Q: What does r2SCAN+rVV10 give for monoclinic ordered CuGaTe1.5Se0.5 [C2, No. 5]?
A: The lattice vibrational entropy at 50 K is 23.2 J/(mol K), the lattice vibrational entropy at 100 K is 61.2 J/(mol K), the lattice vibrational entropy at 200 K is 118.0 J/(mol K), the lattice vibrational entropy at 298 K is 155.2 J/(mol K), the lattice vibrational entropy at 600 K is 223.6 J/(mol K) and the lattice vibrational entropy at 1000 K is 274.0 J/(mol K).